First-principles data

NiPSc(101) slab (Pnma, no. 62), non-spin-polarized by DFT (PBEsol) → WF 3.2 eV
In$_{0.125}$Ga$_{0.875}$As$_{0.6875}$P$_{0.3125}$–AlAs heterointerface on GaAs(001) by HSE06 with spin–orbit coupling → CBO (AlAs − In$_{0.125}$Ga$_{0.875}$As$_{0.6875}$P$_{0.3125}$) 0.063 eV, VBO (In$_{0.125}$Ga$_{0.875}$As$_{0.6875}$P$_{0.3125}$ − AlAs) 0.469 eV, calculated energy gap of In$_{0.125}$Ga$_{0.875}$As$_{0.6875}$P$_{0.3125}$ 1.439 eV, calculated energy gap of AlAs 1.971 eV